Calculated properties

Co-Pt-Cu compound Co2Pt9Cu [P4/mmm, tetragonal]
functional: DFT (r2SCAN)
elastic constant C11: 334 GPa
elastic constant C12: 197 GPa
elastic constant C13: 198 GPa
elastic constant C33: 333 GPa
elastic constant C44: 109 GPa
elastic constant C66: 113 GPa

Fe2Mo2O7(SeO3)2·H2O [C2/c]
functional: r2SCAN+U
elastic constant C44: 27.8 GPa
elastic constant C55: 40.4 GPa
elastic constant C66: 16.6 GPa
elastic constant C15: 1.5 GPa
elastic constant C25: 3.4 GPa
elastic constant C35: 14.5 GPa